We ran r2SCAN+rVV10 on ThZrCl8 (thorium zirconium chloride) in C2 and found that its total spin moment is 0.00 μB/formula unit.

We ran r2SCAN+U on AlCrVO4 (aluminum chromium vanadium oxide) in Imma and found that its total spin moment is 0.00 μB/formula unit.

We ran r2SCAN+rVV10 on SnAs2Se4 in R-3m and found that its total spin moment is 0.00 μB/formula unit.

When Au2AlFeO4 (gold aluminum iron oxide) in R-3m is calculated with HISS (remark: another spin order may be lower), the total spin moment is 5.00 μB/formula unit.

When AgTiOF3 in Pc is calculated with optB86b-vdW, the total spin moment is 0.00 μB/formula unit.

When LiNbN2 (lithium niobium nitride) in Pnma is calculated with HSE06, the total spin moment is 0.00 μB/formula unit.

When VNiSi in F-43m is calculated with PBE (remark: another spin order may be lower), the total spin moment is 0.93 μB/formula unit.

We ran r2SCAN+rVV10 on PtSnTe (platinum tin telluride) in Pca21 and found that its total spin moment is 0.00 μB/formula unit.

We ran r2SCAN on AgGaSiO5 in Pmma and found that its total spin moment is 0.00 μB/formula unit.

We ran r2SCAN on YPd4Al8 in I4/mmm and found that its total spin moment is 0.00 μB/formula unit.

We ran LDA on the Mn-Co compound MnCo3 in P4/mmm and found that its total spin moment is 7.26 μB/formula unit.

When BaLaMnO4 (barium lanthanum manganese oxide) in P4/nmm is calculated with r2SCAN+U+rVV10, the total spin moment is 4.00 μB/formula unit.

When KHI2 in Immm is calculated with r2SCANh, the total spin moment is 0.00 μB/formula unit.

We ran PBEsol on the Ba-Pd-Bi compound BaPdBi in P213 and found that its total spin moment is 0.00 μB/formula unit.

We ran HSE06 on TiSi2N4 in P-3m1 and found that its total spin moment is 0.00 μB/formula unit.

When the Nb-Mo compound Nb5Mo in P4/mmm is calculated with r2SCAN+rVV10, the total spin moment is 0.00 μB/formula unit.

When Sr2CaRu3O9 (strontium calcium ruthenium oxide) in P4/mmm is calculated with AM05 (remark: another spin order may be lower), the total spin moment is 5.08 μB/formula unit.

When BaCaNF in Pmmn is calculated with HSE06, the total spin moment is 0.00 μB/formula unit.

We ran r2SCAN on LiMnFeIrPt2 in P4/mmm (remark: the magnetic order is undecided) and found that its total spin moment is 3.75 μB/formula unit.

When YZrGe2 (yttrium zirconium germanide) in Pmn21 is calculated with r2SCAN, the total spin moment is 0.00 μB/formula unit.

When Zr3Ru3As2Te in P-62m is calculated with r2SCAN, the total spin moment is 0.00 μB/formula unit.

We ran r2SCAN+rVV10 on Pb3O2F2 in Immm and found that its total spin moment is 0.00 μB/formula unit.

We ran r2SCAN on Cs2CdPdCl6 in Fm-3m and found that its total spin moment is 0.00 μB/formula unit.

We ran HSE06+D3 on InAsS4 in I-4 and found that its total spin moment is 0.00 μB/formula unit.